DFT results

compound & symmetry & functional & result \\
\hline
tetragonal Na$_2$MnP & P4/nmm, #129 & DFT (r2SCAN) & cell volume 182.8 Å³; number of formula units Z 2 \\
K2Al2Se3Te & C2 & DFT (r2SCAN) & cell volume (16 atoms) 491.2 Å³ \\
NbV & Pm-3m & MACE-MPA-0 (machine-learned potential) & cell volume (Z = 1) 31.44 Å³; volume per atom 15.72 Å³ \\
orthorhombic ZrAu$_2$ & Cmmm, #65 & BEEF-vdW & cell volume (Z = 2) 115.6 Å³ \\